Simulation summary

| Crystal | Symmetry | Theory | Cell volume V [Å³] | Number of formula units Z | Volume per atom [Å³] |
|---|---|---|---|---|---|
| BeCu2Cl4 | I-42m, No. 121 | GFN1-xTB (tight binding) | 300.4 | 2 | 21.46 |
| CaIrF5 | C2/c, No. 15 | DFT (r2SCAN) | 422.5 | 4 | 15.09 |